Calculated properties

* MgCd3SeSTe2 (Cm): MACE-MPA-0 (machine-learned potential) conventional cell volume (16 atoms) 501.8 Å³, volume per atom 31.36 Å³
* CaMgMnTi3O8 (R3m): r²SCAN unit cell volume (hexagonal axes, Z = 3) 487.2 Å³
* Fr2ZnF4 (I4/mmm): r²SCAN+D4+SOC cell volume (Z = 2) 276.1 Å³, volume per atom 19.72 Å³
* Cs2LiBiCl6 (Fm-3m): GGA-PBEsol volume of the conventional unit cell (Z = 4) 1154 Å³
* CaCd2TeO6 (R3): SevenNet-0 (machine-learned potential) unit-cell volume (hexagonal axes) 411.6 Å³, number of formula units Z 3, volume per atom 13.72 Å³
* La3Zn4Si2 (P-62m): GGA-PBEsol volume of the unit cell (9 atoms) 190.3 Å³
* Ta5Pt (Cmmm): GGA-PBEsol volume of the unit cell 204.8 Å³, number of atoms in the cell 12, volume per atom 17.06 Å³
* BiFeB2O6 (R-3): HISS (remark: not the ground state) unit cell volume (hexagonal axes) 320.5 Å³, number of formula units Z 3
* Ti8FeAu3 (P4/mmm): r²SCAN unit cell volume (12 atoms) 194.8 Å³
* KScTi2O6 (P4/mmm): GGA-PBEsol conventional cell volume (Z = 1) 111.5 Å³
* Al2B4P5N (C222): r²SCAN conventional cell volume 312.3 Å³, number of atoms in the cell 24, volume per atom 13.01 Å³
* BaPbHfZrO6 (Pmmm): revPBE conventional cell volume (10 atoms) 150.4 Å³
* RbCl4 (I41/amd): r²SCAN+rVV10 unit cell volume 582.0 Å³, number of atoms in the cell 20
* Pt3Cd4 (C2/m): GGA-PBE conventional cell volume (Z = 2) 294.8 Å³, volume per atom 21.05 Å³
* CoCr2O4 (Fd-3m): GGA-PBEsol (remark: doubtful: a missing or small moment may come from starting with too little spin, or none) unit cell volume (56 atoms) 512.9 Å³
* Ni3UO6 (Cmc21): r²SCAN+rVV10 unit cell volume (Z = 4) 449.2 Å³, volume per atom 11.23 Å³
* CdZnAl4O8 (F-43m): WC conventional cell volume 564.2 Å³, number of formula units Z 4, volume per atom 10.07 Å³
* WRhNi2 (P4/mmm): r²SCAN+rVV10 conventional cell volume 49.71 Å³, number of formula units Z 1, volume per atom 12.43 Å³
* Cs4Cd2Se3S (Cm): MACE-MPA-0 (machine-learned potential) volume of the conventional unit cell 781.4 Å³, number of atoms in the cell 20
* Zr6Si2P (P-62m): r²SCAN+D3(BJ) cell volume V (9 atoms) 171.8 Å³
* Ni3S4 (Fd-3m): vdW-DF2 unit-cell volume (56 atoms) 936.9 Å³
* ZrTiO4 (Pmc21): r²SCAN unit cell volume (12 atoms) 222.6 Å³
* Hf3MnRu4 (P4/mmm): r²SCAN unit-cell volume 129.0 Å³, number of atoms in the cell 8
* Ti8In4BN3 (P-3m1): r²SCAN+rVV10 unit cell volume (Z = 1) 234.6 Å³